Calculated properties

SrAgIrF6 (P-31c) was studied in r2SCAN, where its field gradient Vzz (Ag) equals 8.72 ×10²¹ V/m², its field gradient's asymmetry (Ag) equals 0.00, its field gradient Vzz (Sr) equals 8.61 ×10²¹ V/m², its field gradient's asymmetry (Sr) equals 0.00, its quadrupole coupling size (Sr) equals 63.5 MHz and its highest NQR line (Sr) equals 10.6 MHz.
Within r2SCAN, AlCoFe2 (P4mm) is found to have a field gradient Vzz (Co) of -0.95 ×10²¹ V/m², a field gradient's asymmetry (Co) of 0.00, a quadrupole coupling size (Co) of 9.63 MHz, a highest NQR line (Co) of 2.06 MHz and a field gradient Vzz (Al) of 0.02 ×10²¹ V/m².
Within r2SCAN, GaZnEr (P63mc) is found to have a field gradient Vzz (Zn) of 3.83 ×10²¹ V/m², a field gradient's asymmetry (Zn) of 0.00, a quadrupole coupling size (Zn) of 11.3 MHz, a highest NQR line (Zn) of 3.39 MHz, a field gradient Vzz (Ga) of 4.20 ×10²¹ V/m² and a field gradient's asymmetry (Ga) of 0.00.
CoW3(PO4)6 (R3) was studied in r2SCAN+U, where its field gradient Vzz (Co) equals 9.40 ×10²¹ V/m², its field gradient's asymmetry (Co) equals 0.00, its quadrupole coupling size (Co) equals 95.5 MHz and its highest NQR line (Co) equals 20.5 MHz.